Simulation summary

crystal, symmetry, functional, remark, result
Ni3Te4, R-3m, r²SCAN, -, unit cell volume (hexagonal axes) 432.0 Å³; number of atoms in the cell 21
monoclinic Ge3Sn3Si2, #8, GFN1-xTB (tight binding), -, unit cell volume 422.3 Å³; number of formula units Z 2; volume per atom 26.39 Å³
cubic PbCdLi2, #225, PET-OMat-S (machine-learned potential), -, conventional cell volume 322.9 Å³; number of formula units Z 4; volume per atom 20.18 Å³
TiMoSi2, P-6m2, WC, -, cell volume (4 atoms) 58.58 Å³
tetragonal VIrO4, #113, SevenNet-l3i5 (machine-learned potential), doubtful: it relaxed to a cell whose proportions differ from the given one's by over 8%, unit-cell volume (12 atoms) 128.3 Å³
monoclinic SiGeN2O, #9, PBE, -, unit cell volume 263.2 Å³; number of atoms in the cell 20
TlU2Se6, Immm, r²SCAN, -, volume of the unit cell (Z = 2) 500.0 Å³; volume per atom 27.78 Å³
tetragonal SnRaLiNaSe4, #82, PBEsol, -, volume of the unit cell (16 atoms) 455.2 Å³